With r2SCAN+rVV10, we obtain for ZnMgAs<sub>2</sub> in C2/m a cell volume V of 317.3 Å³ and a number of formula units Z of 4.

With r2SCAN+rVV10, we obtain for GeS2 in P42/nmc a cell volume V (Z = 2) of 133.0 Å³ and a volume per atom of 22.16 Å³.